formula & symmetry & system & method & remark & result \\
\hline
W5Si3 & I4/mcm, #140 & dilute Ru dopant & DFT-r2SCAN & it replaces W & heat of solution at saturation 0.68 eV; change of volume -1.4 Å³ per solute atom \\
Tm4B6O15 & C2/c, #15 & - & DFT-r2SCAN & - & shear modulus 90 GPa; Young's modulus 230 GPa \\
RhFe2Ti3 & P4/mmm, #123 & - & DFT-r2SCAN & - & site moments (Fe) 1.61 μB; site moments (Rh) 0.12 μB \\
face-centered cubic Ag(110) deposited on cubic Mo3Ga(110) & - & - & r2SCAN+rVV10 & - & work of separation 3.39 J/m²; shortest distance across 2.70 Å; contact potential 0.283 eV \\
Ta5B6(101) & Cmmm, #65 & - & DFT-r2SCAN & - & surface energy 3.09 J/m2 \\
CoFeCrSi & F-43m, #216 & - & SCAN & - & density of states within about 0.2 eV of the Fermi level 0.500 states/eV per atom; mean Fermi velocity 2.019 10⁵ m/s; spin polarisation near the Fermi level 99.98 %; largest spin moment on one atom 1.862 μB \\
Ca5TeSe4 & I4/m & at 300 K & r2SCAN+rVV10 & - & cubic forces at classical thermal displacements percent of harmonic 18; four phonon percent of heat carrying phonons scattering 9; tunnelling percent of conductivity 3 \\
AmFeCaO4 & Cmc2_1, #36 & - & r2SCAN+U & - & sizes of spin moments (with spin-orbit coupling, Fe) 3.87 μB; sizes of spin moments (with spin-orbit coupling, Am) 5.16 μB; net spin moment (with spin-orbit coupling) 5.84 μB per formula unit \\
MnGa2Al6 & P-62m & -2% uniaxial strain along [0001] & mBEEF & - & volume 15.2 Å³/atom \\
WCd2BaN4 & I-42m, #121 & - & DFT-r2SCAN & - & formation energy -0.46 eV/atom \\
Zn2CdMgO4 & Pm, #6 & - & WC & - & hole mass (harmonic mean over directions) 0.521 m_e \\
CrSbO4 & I4_1md, #109 & - & r2SCAN+U & - & energy above hull 0.0 meV/atom; density 6.08 g/cm³; formation energy with spin-orbit coupling -1.989 eV/atom \\
WTiTa & Imma, #74 & - & DFT-r2SCAN & - & density of states within about 0.2 eV of the Fermi level 0.964 states/eV per atom; Drude plasma energy (mean over directions) 3.471 eV; resistivity times mean free path, ρλ (mean over directions) 11.89 10⁻¹⁶ Ω m² \\
C13H12AgN3S2 & P-1 & - & DFT-HSE06 & - & computed least direct gap 3.60 eV; computed band gap with spin-orbit coupling 3.47 eV \\
RhCr2TlO8 & P-3m1, #164 & - & DFT-r2SCAN & - & electron mass (in the ab plane) 1.1 m_e \\
AlMnZr & Imma, #74 & - & DFT-r2SCAN & - & absorption of a small sphere in water (400 to 700 nm) 17 μm²/μm³; absorption of a small sphere in water (700 to 1350 nm) 5.7 μm²/μm³ \\
Ni2TiZrGe2 & R3m, #160 & - & r2SCAN+rVV10 & - & volume 15.7 Å³/atom \\
CoLuSi & P4/nmm, #129 & - & DFT-r2SCAN & - & volume 16.2 Å³/atom \\
Nb & Im-3m & +1.5% uniaxial strain along [001], other dimensions held & DFT-r2SCAN & - & resistivity times mean free path, ρλ (in the basal plane) 3.999 10⁻¹⁶ Ω m²; resistivity times mean free path, ρλ (along c) 4.051 10⁻¹⁶ Ω m²; energy relative to the unstrained cell 3.408 meV/atom; uniaxial stress, positive in tension 3.604 GPa \\
Sc2S2Te & I4/mmm, #139 & - & SevenNet-l3i5 (machine-learned potential) & - & volume 23.1 Å³/atom \\
CaAl2SiO6 & C2 & - & DFT-r2SCAN & - & bulk modulus 150 GPa \\
Os4Ni2Sc3 & C2/m, #12 & - & DFT-r2SCAN & - & formation energy -0.44 eV/atom \\
Ag14MgSb & Amm2, #38 & - & DFT-r2SCAN & - & states at the Fermi level per eV per atom of its element (Ag 4d) 0.035; states at the Fermi level per eV per atom of its element (Sb 5s) 0.047; states at the Fermi level per eV per atom of its element (Sb 5p) 0.44 \\
HfTi2Te5Se & Cc & - & rev-vdW-DF2 & - & formation energy -0.82 eV/atom \\
ScPtBi & F-43m & - & DFT-r2SCAN & without LO-TO splitting & highest zone-center phonon 201 cm-1 \\
AlCo9V2 & P4/mmm, #123 & - & DFT-r2SCAN & - & absorption of a small sphere in water (400 to 700 nm) 9.3 μm²/μm³; absorption of a small sphere in water (700 to 1350 nm) 2.7 μm²/μm³ \\
Pt14PdAs & Amm2, #38 & - & DFT-r2SCAN & - & volume 15.5 Å³/atom \\
hexagonal MoP & - & shear strain of +3.6% between the [11-20] and [0001] directions & DFT-HSE06 & - & lowest optical phonon at the zone centre (negative if imaginary) 387.3 cm⁻¹ \\
V2Sn & Cmcm & - & DFT-r2SCAN & doubtful: the cells may differ in a second way, such as a distortion that only some of them made, so their differences needn't come from the stated change & formation energy -0.03 eV/atom \\
InNiBa(100) & C2/m, #12 & In-terminated, with Ba beneath & DFT-r2SCAN & - & outer atoms move out from slab middle (In) -0.11 Å \\
Ta11Ni2Se8 & Pnnm, #58 & - & DFT-r2SCAN & - & states at the Fermi level per eV per atom of its element (Ni 3d) 1.04; states at the Fermi level per eV per atom of its element (Ta 5d) 0.88; states at the Fermi level per eV per atom of its element (Se 4p) 0.17 \\
RbCaCl3 & R3c & (11-20) surface, 7.5 Å film & PBEsol+D3 & - & surface electron affinity 1.48 eV \\